MACE-MPA-0 (machine-learned potential) run on LuGe2TaO6 (Fm-3m, cubic) finished: conventional cell volume = 561.4 Å³, number of atoms in the cell = 40, volume per atom = 14.03 Å³